Computed values

1. orthorhombic Be2Te3Zn [Imm2], temperature: 300, mass of: Be, mass: 36.0: Boltzmann equation in r2SCAN, with Be's mass set to 36 relative coherence contribution to the lattice thermal conductivity at 300 K (BTE, r2SCAN, one element's mass changed) 0.37 %, four-phonon contribution to the total scattering rate of heat-carrying phonons at 300 K with one element's mass modified (BTE, r2SCAN) 9.8 %, phonon MFP at 50% κL accumulation at 300 K from the r2SCAN BTE with the atomic mass of one element modified 168.5 nm, lattice thermal conductivity along the a axis at 300 K from the Boltzmann transport equation in r2SCAN with the atomic mass of one element changed 21.53 W/(m·K), b-direction κph at 300 K from the Peierls–Boltzmann equation at the r²SCAN level, with one element assigned a different atomic mass 18.18 W/(m·K), lattice thermal conductivity along the c axis at 300 K (BTE, r2SCAN, one element's mass modified) 19.11 W/(m·K)
2. orthorhombic BrO4Y3 [Cmcm], temperature: 300, mass of: Br, mass: 300.0: Boltzmann equation in r2SCAN, with Br's mass set to 300 relative coherence contribution to the lattice thermal conductivity at 300 K (BTE, r2SCAN, one element's mass changed) 6.99 %, four-phonon contribution to the total scattering rate of heat-carrying phonons at 300 K with one element's mass modified (BTE, r2SCAN) 5.3 %, phonon MFP at 50% κL accumulation at 300 K from the r2SCAN BTE with the atomic mass of one element modified 42.4 nm, lattice thermal conductivity along the a axis at 300 K from the Boltzmann transport equation in r2SCAN with the atomic mass of one element changed 5.23 W/(m·K), b-direction κph at 300 K from the Peierls–Boltzmann equation at the r²SCAN level, with one element assigned a different atomic mass 3.76 W/(m·K), lattice thermal conductivity along the c axis at 300 K (BTE, r2SCAN, one element's mass modified) 3.79 W/(m·K)
3. monoclinic BLiO3Zn [Cc], temperature: 300, grain: 20, mass of: Zn, mass: 9.0: Boltzmann equation in r2SCAN, with Zn's mass set to 9 relative coherence contribution to the lattice thermal conductivity at 300 K (BTE, r2SCAN, one element's mass changed) 9.61 %, four-phonon contribution to the total scattering rate of heat-carrying phonons at 300 K with one element's mass modified (BTE, r2SCAN) 16.3 %, phonon MFP at 50% κL accumulation at 300 K from the r2SCAN BTE with the atomic mass of one element modified 24.6 nm, lattice thermal conductivity along the a axis at 300 K from the Boltzmann transport equation in r2SCAN with the atomic mass of one element changed 8.48 W/(m·K), b-direction κph at 300 K from the Peierls–Boltzmann equation at the r²SCAN level, with one element assigned a different atomic mass 6.87 W/(m·K), lattice thermal conductivity along the c axis at 300 K (BTE, r2SCAN, one element's mass modified) 5.18 W/(m·K)
4. tetragonal BeO2Zn [I-42d], temperature: 300, grain: 20, mass of: Zn, mass: 24.3: Boltzmann equation in r2SCAN, with Zn's mass set to 24.3 relative coherence contribution to the lattice thermal conductivity at 300 K (BTE, r2SCAN, one element's mass changed) 0.86 %, four-phonon contribution to the total scattering rate of heat-carrying phonons at 300 K with one element's mass modified (BTE, r2SCAN) 4.1 %, phonon MFP at 50% κL accumulation at 300 K from the r2SCAN BTE with the atomic mass of one element modified 93.7 nm, lattice thermal conductivity along the a axis at 300 K from the Boltzmann transport equation in r2SCAN with the atomic mass of one element changed 43.42 W/(m·K), b-direction κph at 300 K from the Peierls–Boltzmann equation at the r²SCAN level, with one element assigned a different atomic mass 43.42 W/(m·K), lattice thermal conductivity along the c axis at 300 K (BTE, r2SCAN, one element's mass modified) 38.77 W/(m·K)
5. InVO4 [Cmcm], temperature: 300, mass of: In, mass: 31.0: Boltzmann equation in r2SCAN, with In's mass set to 31 relative coherence contribution to the lattice thermal conductivity at 300 K (BTE, r2SCAN, one element's mass changed) 2.49 %, four-phonon contribution to the total scattering rate of heat-carrying phonons at 300 K with one element's mass modified (BTE, r2SCAN) 6.9 %, phonon MFP at 50% κL accumulation at 300 K from the r2SCAN BTE with the atomic mass of one element modified 41.6 nm, lattice thermal conductivity along the a axis at 300 K from the Boltzmann transport equation in r2SCAN with the atomic mass of one element changed 17.91 W/(m·K), b-direction κph at 300 K from the Peierls–Boltzmann equation at the r²SCAN level, with one element assigned a different atomic mass 12.21 W/(m·K), lattice thermal conductivity along the c axis at 300 K (BTE, r2SCAN, one element's mass modified) 13.95 W/(m·K)